DFT results

LaRu2PN (No. 63); r2SCAN; shear modulus 71.9 GPa; Young's modulus 193 GPa; Poisson ratio 0.34; density 8.43 g/cm³; hydrostatic bulk modulus 198 GPa; universal anisotropy index 0.26
MgYAu2Zn2 (P-3m1); LAK; theoretical band gap 0.00 eV
Ti2Pt2Pd (No. 127), neutral Ti vacancy defect (VTi), 30-atom cell, from the pure elements; r2SCAN; formation energy 2.90 eV
Rb2MnPo2S6 (No. 193); r²SCAN+rVV10; electrons per atom (filled shells, Rb 4p) 6.0; band centre from the valence band top (filled shells, Rb 4p) -11.21 eV; electrons per atom (filled shells, Mn 3d) 5.3; band centre from the valence band top (filled shells, Mn 3d) -2.40 eV; electrons per atom (filled shells, Po 6p) 2.9; electrons per atom (filled shells, S 3p) 4.9
LaSnGe (Cmcm); r2SCAN; mean Bader charge (La) 1.40 e; mean Bader charge (Sn) -0.45 e; mean Bader charge (Ge) -0.96 e
YAlC (No. 63); r²SCAN+rVV10; interband ε2 (0.5 eV) 22; interband ε2 (0.75 eV) 16; interband ε2 (1 eV) 12; interband ε2 (1.25 eV) 13; interband ε2 (1.5 eV) 12; interband ε2 (2 eV) 12
MgMo2O4 (Fd-3m); r²SCAN+U; shear modulus 43 GPa; Young's modulus 118 GPa
(10-13)-oriented Nb2Mn3Si surface (No. 194); r2SCAN; surface energy 2.52 J/m2
NbCo4Ga3 (No. 139); PET-OMat-S (machine-learned potential); bulk modulus 164 GPa
Ca2AuBi (No. 225); r²SCAN+rVV10; vibrational free energy (50 K) 16 meV/atom; vibrational free energy (100 K) 7 meV/atom; vibrational free energy (200 K) -27 meV/atom; vibrational free energy (298 K) -72 meV/atom; vibrational free energy (600 K) -256 meV/atom; vibrational free energy (1000 K) -559 meV/atom
Zr2In (No. 139); r2SCAN; lowest optical phonon at the zone centre (negative if imaginary) 105.2 cm⁻¹; resistivity from phonons at 300 K (in the basal plane) 35.32 μΩ cm; resistivity from phonons at 300 K (along c) 45.40 μΩ cm; electron-phonon coupling constant λ 0.687; electrons' mean free path at 300 K 3.336 nm
As2TeSe2 (No. 166); r²SCAN+SOC (remark: The undoped crystal's own electrons and holes change the coefficient by 10 μV/K or more up to 10¹⁹ per cm³ at 600 K and up to 10²⁰ at 900 K, and the second set's often at heavier doping and lower temperature too. Those values, of which some even have their sign reversed, hang on the gap, and on giving electrons and holes the same relaxation time. r2SCAN usually makes a gap too narrow. HSE06 gives these bands a gap of 0.52 eV); undoped carriers of each sign (300 K) 3e+16 per cm³; undoped carriers of each sign (600 K) 2.4e+18 per cm³; undoped carriers of each sign (900 K) 1.6e+19 per cm³
Bi2TeO6 (No. 14), Te-site Sb (SbTe); r²SCAN with HSE06 band edges (remark: further charges may be stable); transition level above valence band (0/-1) 1.20 eV; transition level below conduction band (0/-1) 3.72 eV
BaNpO4(OH)·H2O (P-1), holes; HSE06+SOC; Seebeck coefficient at 900 K (doping 1e+18 per cm³) 772 μV/K; Seebeck coefficient at 900 K (doping 1e+19 per cm³) 574 μV/K; Seebeck coefficient at 900 K (doping 1e+20 per cm³) 376 μV/K; Seebeck coefficient at 900 K (doping 1e+21 per cm³) 178 μV/K
K2S3(110) grown on Au2O3(100); r²SCAN+rVV10 with HSE06 band edges; valence offset (film less substrate) 0.53 eV; conduction offset (film less substrate) 0.40 eV
Sr2Ir2AlSi (No. 99); r2SCAN; reflectance (450 nm) 34 %; reflectance (550 nm) 46 %; reflectance (633 nm) 48 %; reflectance (650 nm) 49 %
LiBiS2 (Fd-3m); HSEsol; theoretical band gap 2.41 eV
Li2PaWO6 (P-1); r2SCAN; states at Fermi level with spin-orbit coupling 0.06 per eV per atom
Pd2ZrSn (No. 194); r2SCAN; unscreened plasma energy of free electrons 3.80 eV; least unscreened plasma energy over polarisations 2.54 eV; lowest plasmon 13.24 eV; sunlight absorbed by an opaque piece 50 %; daylight through a 10 nm film 24 %; width of hyperbolic range 0.00 eV
La2S3 (P21/m); r²SCAN+rVV10 shifted to the HSE06 gap; refractive index at 589 nm (perpendicular to the bc plane) 2.60; refractive index at 589 nm (along b) 2.61; refractive index at 589 nm (along c) 2.63 [experimental value: La2S3 (phase not stated): refractive index 2.85 (at 589 nm, only one index listed); La2S3 (γ, Th3P4-defect structure, I-43d): refractive index 2.8 (at 550 nm)]
MgTiCuIn (No. 99); r2SCAN; density of states within about 0.2 eV of the Fermi level 0.707 states/eV per atom; mean Fermi velocity 2.990 10⁵ m/s
Cs2Na(NH2)3 (No. 84); r2SCAN; electron effective mass 0.49 m_e
Y2IrCuGa4 (No. 38); r2SCAN; states at Fermi level with spin-orbit coupling 0.35 per eV per atom
O66.67Si16.67Zr16.67 glass, Si-site C (CSi), mean over sites; r2SCAN (remark: the same calculation in HSE06 failed its lab check; a learned potential made the glass); transition level above valence band (+1/0) 0.21 eV; transition level above valence band (0/-1) 4.16 eV; transition level above valence band (-1/-2) 2.96 eV; transition level above valence band (0/-2) 3.56 eV
K2TaO3F (No. 107); r2SCAN; energy above hull 4 meV/atom; cohesive energy 5.65 eV/atom; density 5.07 g/cm³; formation energy with spin-orbit coupling -2.922 eV/atom
Sc2InS4 (No. 227); r2SCAN; share of the positive part of the expansion at 300 K that modes with a negative Grüneisen parameter cancel, by r2SCAN 0.00 %; mean linear thermal expansion at 300 K in the full quasi-harmonic approximation by r2SCAN 16.5 10⁻⁶/K
Sr6BiAl(BO3)6 (R-3), at 300 K; r2SCAN; lattice thermal conductivity within one 100 nm grain (a) 1.3 W/(m K); lattice thermal conductivity within one 100 nm grain (b) 1.3 W/(m K); lattice thermal conductivity within one 100 nm grain (c) 1.5 W/(m K)
SrAl2 (No. 191), on the lattice of SrGa2; PBEsol; density of states within about 0.2 eV of the Fermi level 0.533 states/eV per atom; mean Fermi velocity 5.071 10⁵ m/s; shear modulus (Hill average) 31.52 GPa; Young's modulus (Hill average) 80.60 GPa; elastic constant C11 127.1 GPa; elastic constant C12 63.31 GPa
V5Ga (Cmmm); r2SCAN; bulk modulus 146 GPa
Ni4Pt4Cu5 (No. 87); r2SCAN; volume 12.5 Å³/atom
Y20InSi11 (No. 38), dilute In impurity; r2SCAN; heat of solution of the dopant -1.20 eV; heat of solution of the dopant at saturation 0.32 eV; change of volume by one atom of the dopant 11.9 Å³; binding energy of the dopant with a vacancy 0.04 eV
LaCo4B (P6/mmm), double counting: fixed, kelvin: 600; PBEsol+DMFT at 600 K with a fixed double counting; magnetic ions' share of the states at the poorer edge of the gap by DMFT, taken as 0 if there is no gap or a wide band sets it 0.00 %